B1 strontium selenide, -3% (001) biaxial strain / GW (G0W0 from PBE) / theoretical smallest direct gap 3.905 eV; vs measured: unstrained SrSe (NaCl type, Fm-3m): smallest direct gap 4.47 eV (single crystal, 2 K, direct gap at X point)
Cr3SeCl7 (space group P3m1, #156), u: 7.0, double counting: following, kelvin: 600 / PBEsol+DMFT at 600 K with U = 7 eV / magnetic ions' share of the states at the poorer edge of the gap by DMFT, taken as 0 if there is no gap or a wide band sets it 62 %
CsRbLiAlH6 (space group F-43m) / r²SCAN+rVV10 / density 3.09 g/cm³ / cohesive energy 2.44 eV/atom
VTa3O10 (space group Amm2, #38) / PET-MAD-S 1.6 (machine-learned potential) / volume 16.3 Å³/atom
SnGeO4 (space group Cmmm) / DFT-PBEsol / bulk modulus 211 GPa
FeCuKF6 (space group Cc, #9) / DFT-r2SCAN / spin polarisation of a current along its best direction 0.0 % / largest altermagnetic splitting 0.00 eV / mean altermagnetic splitting 0.000 eV
Cr4Mn3LaO12 (space group P1, #1) / r²SCAN+U / density 5.70 g/cm³ / energy above competing phases 76 meV/atom
hcp cadmium (space group P63/mmc, #194) / PBE+D4 / lowest optical phonon at the zone centre (negative if imaginary) 41.88 cm⁻¹